Nd3Si2S8Br in C2/c, (110) face, half a plane of Br termination above Nd, from the bulk band edges; HSE (remark: 4f levels left out); surface electron affinity 3.26 eV
Ga2NiCa in Cmcm; r²SCAN; calculated band gap 0.00 eV
Ga8Zn6Mg in R-3; r²SCAN; resistivity times mean free path along worst axis 12.9 ×10⁻¹⁶ Ω m²
MoBa2O5 in Pnma; r²SCAN; shear modulus 44 GPa; Young's modulus 113 GPa
EuLi2GeSeS3 in Cm; r2SCAN+U; mean spins with what they induce (Eu) 6.99 μB
CePtCl6 in C2/m; r2SCAN+rVV10; energy above hull 122 meV/atom; cohesive energy 3.87 eV/atom; density 4.18 g/cm³; formation energy with spin-orbit coupling -1.576 eV/atom
TiPdF6 in R-3; r²SCAN; hole mass (in the ab plane) 8.7 m_e; hole mass (along c) 9.0 m_e
AgPu4O12 in C2/m; r²SCAN; nearest neighbours (Pu–O) 1.84 Å; nearest neighbours (Ag–O) 2.19 Å
InAg7Mg2Sb2 in Cmmm; r²SCAN; states at the Fermi level per eV per atom of its element (Ag 4d) 0.035; states at the Fermi level per eV per atom of its element (In 5s) 0.15; states at the Fermi level per eV per atom of its element (In 5p) 0.35; states at the Fermi level per eV per atom of its element (Sb 5s) 0.018; states at the Fermi level per eV per atom of its element (Sb 5p) 0.42
Ti6PdPt in Pm-3, +0.75% biaxial strain in the (110) plane; PET-OMat-S (machine-learned potential); lowest optical phonon at the zone centre (negative if imaginary) 119.4 cm⁻¹
Sn13Rh4Pr3 in Pm-3n; r²SCAN; elastic constant (C11) 168 GPa; elastic constant (C12) 53.7 GPa; elastic constant (C44) 46.1 GPa
Sr4Br3Cl5 in Pm, +3.6% shear strain between [100] and [010]; GGA-PBEsol; energy relative to the unstrained cell 1.188 meV/atom; shear stress 0.342 GPa
UMgPb2O6 in P2_1/c; HSE; complexity factor of the electrons in HSE06 1.6; electron mass in HSE06, in the lightest direction 4.82 mₑ; electron mass in HSE06, in the heaviest direction 10.53 mₑ; least vertical distance from the electrons' band to the next, near its edge, in HSE06 0.04 eV; assured complexity factor of the electrons in HSE06 1.6; assured density-of-states mass of the electrons in HSE06 6.88 mₑ
Bi4Au3La3 in I-43d, (211) face, Au termination above Bi, from the bulk band edges; HSE; surface ionization energy 4.71 eV
PdKAsS4 in I4/mcm; HSE; calculated band gap 2.49 eV
ordered Mg0.25Zn0.75Te in I-42m; r2SCAN+rVV10; rms displacement along one axis at 0 K (Mg) 0.062 Å; rms displacement along one axis at 0 K (Zn) 0.051 Å; rms displacement along one axis at 0 K (Te) 0.040 Å
MgSr in Pm-3m; r²SCAN; electron-phonon coupling constant λ 0.317; electrons' mean free path at 300 K 8.440 nm
Pb2Sn2Te3Se in Cm; SOGGA11; hole mass (harmonic mean over directions) 0.206 m_e
NaBeVS3 in Cmcm; HSE; calculated least direct gap 1.81 eV
a-Al90La10; r²SCAN (remark: a learned potential made the glass; this method failed its lab check); total thermal conductivity at 300 K 12.7 W/(m K); electronic thermal conductivity at 300 K 12.1 W/(m K); vibrational thermal conductivity at 300 K 0.64 W/(m K)
Ni4Nb9Si in I4/mcm; r²SCAN; states at the Fermi level 0.93 per eV per atom
CoTa2B2 in P4/mbm; r²SCAN; states at the Fermi level 0.31 per eV per atom
Ti2CdO5 in Cmcm, (021) face; r²SCAN; surface energy 0.79 J/m2
Cu2ZnSnSe4 in I-42m, Sn on Zn's site; r2SCAN with HSE06 band edges (remark: further charges may be stable); zero phonon line (hole capture at charge +1) 0.35 eV; relaxation energy (hole capture at charge +1) 0.21 eV; mean phonon energy (hole capture at charge +1) 19 meV; lower bound on the Huang Rhys factor (hole capture at charge +1) 11.4; classical barrier to nonradiative capture (hole capture at charge +1) 0.02 eV